DFT results

Calculations on C14H8S2 [No. 14] with r²SCAN+rVV10 yield an electron density of states mass of 5.0 m_e, an effective density of conduction states at 300 K of 2.8e+20 per cm³, a distance to the next conduction band of 0.00 eV, a hole mass of 7.1 m_e, a hole density of states mass of 8.3 m_e and an effective density of valence states at 300 K of 6e+20 per cm³.